Simulation summary

corundum (Al2O3), As dopant on an Al site by r2SCAN with HSE06 band edges → E(−2/−4) - E_VBM 7.75 eV, E_CBM - E(−2/−4) 0.34 eV
Cu2CdSiSeS3 (space group Cm), P dopant on a Si site by HSE06 hybrid DFT (remark: further charges may be stable) → E(+1/−1) - E_VBM 1.70 eV, E_CBM - E(+1/−1) 0.39 eV
V2Te2O9 (space group P2_1/c), Cl dopant on an O site, site 4e at 0.19 0.64 0.95 by HSE06 hybrid DFT → E(+1/0) - E_VBM 1.79 eV, E_CBM - E(+1/0) 1.44 eV
barium telluride BaTe3 (space group P-42_1m), O dopant on a Te site, site 4e at 0.2 0.7 0.5 by r2SCAN+rVV10 with HSE06 band edges (remark: further charges may be stable) → E(+2/0) - E_VBM 0.17 eV, E_CBM - E(+2/0) 1.32 eV, E(0/−2) - E_VBM 1.10 eV, E_CBM - E(0/−2) 0.39 eV
Li2B6O9F2 (space group Cc), missing F atom, site 4a at 0.27 0.36 0.15 by DD-RSH-CAM (remark: further charges may be stable) → E(+1/0) - E_VBM 8.42 eV, E_CBM - E(+1/0) 2.87 eV, E(0/−1) - E_VBM 9.61 eV, E_CBM - E(0/−1) 1.68 eV
Sr2Ge2Se5 (space group P21/c), Se vacancy, site 4e at 0.1 0.09 0.94 by r2SCAN+rVV10 with HSE06 band edges (remark: further charges may be stable) → E(+2/+1) - E_VBM 0.31 eV, E_CBM - E(+2/+1) 1.84 eV, E(+1/0) - E_VBM 0.50 eV, E_CBM - E(+1/0) 1.65 eV, E(0/−2) - E_VBM 1.83 eV, E_CBM - E(0/−2) 0.32 eV
NaPbB5O9 (space group P2_1/c), interstitial H by r2SCAN with HSE06 band edges → E(+1/−1) - E_VBM 3.77 eV, E_CBM - E(+1/−1) 2.18 eV
Mg3TeO6 (space group R3), antisite Te on the Mg sublattice, site 3a at 0 0 0.21 by HSE06 hybrid DFT → E(+2/0) - E_VBM 3.72 eV, E_CBM - E(+2/0) 1.31 eV
Ca5Sn2As6 (space group Pbam), Pm on Ca's site, site 4g at 0.13 0.57 0 by HSE06 hybrid DFT (remark: further charges may be stable; 4f levels left out) → E(+1/0) - E_VBM 0.80 eV, E_CBM - E(+1/0) 0.00 eV
ZnAlPSe (space group R3m), antisite P on the Se sublattice by r2SCAN with HSE06 band edges → E(0/−1) - E_VBM 0.28 eV, E_CBM - E(0/−1) 2.63 eV
scandium gallium nitride ScGa7N8 (space group Cm), Mg dopant on a Sc site by HSE06 hybrid DFT (remark: further charges may be stable) → E(0/−1) - E_VBM 0.50 eV, E_CBM - E(0/−1) 2.89 eV
Mg2NF (space group I4_1/amd), interstitial H by HSE06 hybrid DFT → E(+1/−1) - E_VBM 2.54 eV, E_CBM - E(+1/−1) 1.06 eV